Formula, Space group, Method, Energy of formation [eV per atom]
Ti-Ni compound Ti3Ni, P4/mmm, r²SCAN, -0.19
calcium palladium silicide CaPd3Si2, C2/m, r²SCAN, -0.79
Cu-Ga compound Cu3Ga, Pm-3m, r²SCAN, -0.10
Fe-Ni-Ga-Al compound FeNiGaAl, F-43m, r²SCAN, -0.31